{"formula": "Ga7N3As4", "sg": "R3", "xc": "PBEsol", "cell volume V (hexagonal axes, 42 atoms) [Å³]": 710.6, "volume per atom [Å³]": 16.92}
{"formula": "SmTlTe2", "sg": "R-3m", "xc": "MACE-MPA-0 (machine-learned potential)", "cell volume V (hexagonal axes) [Å³]": 441.1, "number of atoms in the cell": 12, "volume per atom [Å³]": 36.76}
{"formula": "orthorhombic Co3Pd", "sg": "Pmmm", "xc": "MEAM (force field)", "cell volume V (Z = 1) [Å³]": 48.61}
{"formula": "trigonal Hf2Sn2PtTe10", "sg": "P3m1", "xc": "LDA", "cell volume V (Z = 1) [Å³]": 423.3}
{"formula": "hexagonal Mg2Au", "sg": "P-62m", "xc": "r2SCAN", "cell volume V (9 atoms) [Å³]": 176.2}
{"formula": "monoclinic PbNb2O6 (lead metaniobate)", "sg": "C2/m", "xc": "HSE06", "cell volume V (18 atoms) [Å³]": 267.6, "volume per atom [Å³]": 14.86}
{"formula": "Sc3Ni2Al3", "sg": "P-62m", "xc": "PBE", "cell volume V (8 atoms) [Å³]": 138.3}
{"formula": "V3Ge2Sn", "sg": "P3m1", "xc": "PBEsol", "remark": "doubtful", "cell volume V (12 atoms) [Å³]": 224.8, "volume per atom [Å³]": 18.73}
{"formula": "V2Ru2O7", "sg": "Fd-3m", "xc": "PBE+U", "cell volume V (Z = 8) [Å³]": 928.4, "volume per atom [Å³]": 10.55}
{"formula": "RbNb2O5", "sg": "Cmmm", "xc": "PBEsol", "cell volume V (16 atoms) [Å³]": 201.3, "volume per atom [Å³]": 12.58}
{"formula": "YInF4", "sg": "C2/c", "xc": "PBEsol", "cell volume V (24 atoms) [Å³]": 445.5}
{"formula": "tetragonal CaPr2Ta2N6", "sg": "I4/mmm", "xc": "r2SCAN", "cell volume V [Å³]": 321.4, "number of atoms in the cell": 22, "volume per atom [Å³]": 14.61}
{"formula": "hexagonal FrZnAs", "sg": "P-6m2", "xc": "HSE06", "cell volume V (3 atoms) [Å³]": 96.45, "volume per atom [Å³]": 32.15}
{"formula": "La2Cu2SbP", "sg": "P-6m2", "xc": "AM05", "cell volume V (6 atoms) [Å³]": 130.1}
{"formula": "monoclinic ZnSnN2 (zinc tin nitride)", "sg": "P21/c", "xc": "r2SCAN+D3(BJ)", "cell volume V (Z = 4) [Å³]": 224.3, "volume per atom [Å³]": 14.02}
{"formula": "orthorhombic Mo5Ge", "sg": "Cmmm", "xc": "PBEsol", "cell volume V [Å³]": 181.1, "number of formula units Z": 2}
{"formula": "tetragonal Li2CoOF3", "sg": "P41", "xc": "r2SCAN+U", "cell volume V (28 atoms) [Å³]": 283.9}
{"formula": "tetragonal KBaNbO4", "sg": "P4/nmm", "xc": "r2SCAN", "cell volume V (14 atoms) [Å³]": 220.9}
{"formula": "monoclinic Au4Ag3Sn2", "sg": "C2/m", "xc": "r2SCAN", "cell volume V [Å³]": 339.0, "number of formula units Z": 2}
{"formula": "cubic Rb3CoH6", "sg": "Fm-3m", "xc": "HSEsol", "cell volume V [Å³]": 594.0, "number of atoms in the cell": 40, "volume per atom [Å³]": 14.85}
{"formula": "Cs3Na3P2", "sg": "P3m1", "xc": "r2SCAN", "cell volume V [Å³]": 297.3, "number of formula units Z": 1}
{"formula": "tetragonal BaZr2As2O", "sg": "P4/mmm", "xc": "r2SCAN", "cell volume V [Å³]": 138.7, "number of formula units Z": 1}
{"formula": "monoclinic ZrHf2SiO8", "sg": "P2", "xc": "MS2", "cell volume V [Å³]": 129.4, "number of formula units Z": 1}
{"formula": "triclinic Sr4Y2(Se2)(P2Se6)Se4", "sg": "P-1", "xc": "r2SCAN", "cell volume V [Å³]": 607.2, "number of formula units Z": 1}